[r2SCAN+rVV10] Ca3Al2As4 (space group C2/m): magnetic moment = 0.00 Bohr magnetons per atom